DFT results

[r²SCAN] WNi4P16 [C2/c]: D_calc = 4.99 g cm⁻³, E_compound − E_competing phases = 12 meV atom⁻¹, energy of cohesion = 4.16 eV atom⁻¹, D(EF) = 0.39 per eV per atom